potassium barium bismuth oxide KBa₂Bi₂O₇ (No. 107) | DFT (r2SCAN) | bare intraband plasma frequency ħω_p 2.58 eV | smallest principal Drude plasma energy ħω_p 0.24 eV | energy of the lowest-lying plasmon 1.47 eV | onset of interband transitions 2.59 eV | above-plasmon transparency window width 1.13 eV | opaque-surface solar absorptance α_sol 65 %
Zr₄TcZn₃ intermetallic (No. 123) | DFT (r2SCAN) | bare intraband plasma frequency ħω_p 3.00 eV | smallest principal Drude plasma energy ħω_p 2.02 eV | energy of the lowest-lying plasmon 15.45 eV | opaque-surface solar absorptance α_sol 46 % | visible light transmittance of a 10 nm film 18 % | bandwidth of hyperbolic dispersion 0.00 eV
SnBi intermetallic (No. 129) | r²SCAN+rVV10 | bare intraband plasma frequency ħω_p 5.89 eV | smallest principal Drude plasma energy ħω_p 3.92 eV | energy of the lowest-lying plasmon 13.28 eV | −Re(ε)/Im(ε) at a wavelength of 633 nm 0.30 | opaque-surface solar absorptance α_sol 36 % | visible light transmittance of a 10 nm film 15 %
strontium palladium arsenide Sr₃PdAs₄ (No. 71) | r²SCAN+rVV10 | bare intraband plasma frequency ħω_p 1.68 eV | smallest principal Drude plasma energy ħω_p 1.00 eV | energy of the lowest-lying plasmon 12.92 eV | opaque-surface solar absorptance α_sol 67 % | visible light transmittance of a 10 nm film 46 % | bandwidth of hyperbolic dispersion 0.03 eV
Ti5Sn3P (P63/mcm) | DFT (r2SCAN) | bare intraband plasma frequency ħω_p 2.41 eV | smallest principal Drude plasma energy ħω_p 2.08 eV | energy of the lowest-lying plasmon 17.20 eV | −Re(ε)/Im(ε) at a wavelength of 633 nm 0.04 | opaque-surface solar absorptance α_sol 47 % | visible light transmittance of a 10 nm film 30 %
Mg3Au2Ga4 (C2/m) | DFT (r2SCAN) | bare intraband plasma frequency ħω_p 5.87 eV | smallest principal Drude plasma energy ħω_p 5.41 eV | energy of the lowest-lying plasmon 13.15 eV | −Re(ε)/Im(ε) at a wavelength of 633 nm 0.35 | opaque-surface solar absorptance α_sol 29 % | visible light transmittance of a 10 nm film 15 %
SrNi5As3 (Cmcm) | DFT (r2SCAN) | bare intraband plasma frequency ħω_p 2.59 eV | smallest principal Drude plasma energy ħω_p 2.15 eV | energy of the lowest-lying plasmon 17.15 eV | −Re(ε)/Im(ε) at a wavelength of 633 nm 0.31 | opaque-surface solar absorptance α_sol 43 % | visible light transmittance of a 10 nm film 33 %
SrCa₂Pd₂Pt₇ intermetallic (No. 166) | DFT (r2SCAN) | bare intraband plasma frequency ħω_p 3.68 eV | smallest principal Drude plasma energy ħω_p 1.86 eV | −Re(ε)/Im(ε) at a wavelength of 633 nm 0.38 | opaque-surface solar absorptance α_sol 35 % | visible light transmittance of a 10 nm film 22 % | bandwidth of hyperbolic dispersion 0.00 eV
Ca₂MgPt₃Ga₄ intermetallic (No. 115) | DFT (r2SCAN) | bare intraband plasma frequency ħω_p 5.03 eV | smallest principal Drude plasma energy ħω_p 3.39 eV | energy of the lowest-lying plasmon 13.59 eV | −Re(ε)/Im(ε) at a wavelength of 633 nm 1.0 | opaque-surface solar absorptance α_sol 30 % | visible light transmittance of a 10 nm film 38 %
Ba₂PdAu₇ intermetallic (No. 115) | DFT (r2SCAN) | bare intraband plasma frequency ħω_p 3.21 eV | smallest principal Drude plasma energy ħω_p 2.90 eV | −Re(ε)/Im(ε) at a wavelength of 633 nm 0.09 | opaque-surface solar absorptance α_sol 45 % | visible light transmittance of a 10 nm film 39 % | bandwidth of hyperbolic dispersion 0.00 eV
lanthanum nickel rhodium silicide LaNiRhSi₂ (No. 119) | DFT (r2SCAN) | bare intraband plasma frequency ħω_p 4.29 eV | smallest principal Drude plasma energy ħω_p 3.77 eV | energy of the lowest-lying plasmon 15.10 eV | opaque-surface solar absorptance α_sol 46 % | visible light transmittance of a 10 nm film 33 % | bandwidth of hyperbolic dispersion 0.00 eV
ordered ScAs₀.₇₅P₀.₂₅ (No. 65) | DFT (r2SCAN) | bare intraband plasma frequency ħω_p 2.56 eV | energy of the lowest-lying plasmon 0.64 eV | above-plasmon transparency window width 0.00 eV | opaque-surface solar absorptance α_sol 58 % | visible light transmittance of a 10 nm film 32 % | bandwidth of hyperbolic dispersion 0.00 eV
nickel aluminum silicide Ni₄Al₃Si (No. 123) | DFT (r2SCAN) | bare intraband plasma frequency ħω_p 6.52 eV | smallest principal Drude plasma energy ħω_p 6.00 eV | energy of the lowest-lying plasmon 18.92 eV | opaque-surface solar absorptance α_sol 39 % | visible light transmittance of a 10 nm film 33 % | bandwidth of hyperbolic dispersion 0.00 eV
Nb5Ga2Al (I4/mcm) | DFT (r2SCAN) | bare intraband plasma frequency ħω_p 3.34 eV | smallest principal Drude plasma energy ħω_p 3.11 eV | energy of the lowest-lying plasmon 19.04 eV | opaque-surface solar absorptance α_sol 45 % | visible light transmittance of a 10 nm film 22 % | bandwidth of hyperbolic dispersion 0.00 eV
palladium silver selenide Pd₇AgSe₂ (No. 139) | DFT (r2SCAN) | bare intraband plasma frequency ħω_p 3.84 eV | smallest principal Drude plasma energy ħω_p 3.43 eV | −Re(ε)/Im(ε) at a wavelength of 633 nm 0.17 | opaque-surface solar absorptance α_sol 38 % | visible light transmittance of a 10 nm film 25 % | bandwidth of hyperbolic dispersion 0.00 eV
magnesium nickel ruthenium carbide MgNi₂RuC (No. 123) | DFT (r2SCAN) | bare intraband plasma frequency ħω_p 1.56 eV | smallest principal Drude plasma energy ħω_p 1.39 eV | energy of the lowest-lying plasmon 16.39 eV | −Re(ε)/Im(ε) at a wavelength of 633 nm 0.23 | opaque-surface solar absorptance α_sol 43 % | visible light transmittance of a 10 nm film 26 %
Zr₂TaMn intermetallic (No. 99) | DFT (r2SCAN) | bare intraband plasma frequency ħω_p 4.25 eV | smallest principal Drude plasma energy ħω_p 3.66 eV | energy of the lowest-lying plasmon 18.24 eV | −Re(ε)/Im(ε) at a wavelength of 633 nm 0.00 | opaque-surface solar absorptance α_sol 38 % | visible light transmittance of a 10 nm film 17 %
HfTiCu intermetallic (No. 123) | DFT (r2SCAN) | bare intraband plasma frequency ħω_p 3.14 eV | smallest principal Drude plasma energy ħω_p 2.46 eV | energy of the lowest-lying plasmon 15.09 eV | opaque-surface solar absorptance α_sol 40 % | visible light transmittance of a 10 nm film 17 % | bandwidth of hyperbolic dispersion 0.00 eV
CoRhAl2 (P4/mmm) | DFT (r2SCAN) | bare intraband plasma frequency ħω_p 4.57 eV | smallest principal Drude plasma energy ħω_p 4.13 eV | energy of the lowest-lying plasmon 20.26 eV | opaque-surface solar absorptance α_sol 47 % | visible light transmittance of a 10 nm film 26 % | bandwidth of hyperbolic dispersion 0.00 eV
CaYCo2Si4 (Amm2) | DFT (r2SCAN) | bare intraband plasma frequency ħω_p 4.39 eV | smallest principal Drude plasma energy ħω_p 2.71 eV | energy of the lowest-lying plasmon 16.81 eV | −Re(ε)/Im(ε) at a wavelength of 633 nm 0.03 | opaque-surface solar absorptance α_sol 47 % | visible light transmittance of a 10 nm film 42 %
BaCaAu2 (Amm2) | DFT (r2SCAN) | bare intraband plasma frequency ħω_p 3.79 eV | smallest principal Drude plasma energy ħω_p 2.95 eV | energy of the lowest-lying plasmon 2.14 eV | above-plasmon transparency window width 0.00 eV | −Re(ε)/Im(ε) at a wavelength of 633 nm 0.54 | opaque-surface solar absorptance α_sol 45 %
Sc3Au2Zn7 (R-3m) | DFT (r2SCAN) | bare intraband plasma frequency ħω_p 4.41 eV | smallest principal Drude plasma energy ħω_p 4.16 eV | energy of the lowest-lying plasmon 12.22 eV | −Re(ε)/Im(ε) at a wavelength of 633 nm 0.59 | opaque-surface solar absorptance α_sol 35 % | visible light transmittance of a 10 nm film 41 %
La4SeBr5 (C2/m) | r²SCAN+rVV10 | bare intraband plasma frequency ħω_p 1.72 eV | smallest principal Drude plasma energy ħω_p 0.56 eV | energy of the lowest-lying plasmon 2.94 eV | above-plasmon transparency window width 0.00 eV | −Re(ε)/Im(ε) at a wavelength of 633 nm 0.24 | opaque-surface solar absorptance α_sol 58 %
SrPd2Al5 (Immm) | DFT (r2SCAN) | bare intraband plasma frequency ħω_p 5.10 eV | smallest principal Drude plasma energy ħω_p 4.58 eV | energy of the lowest-lying plasmon 14.21 eV | −Re(ε)/Im(ε) at a wavelength of 633 nm 0.21 | opaque-surface solar absorptance α_sol 37 % | visible light transmittance of a 10 nm film 25 %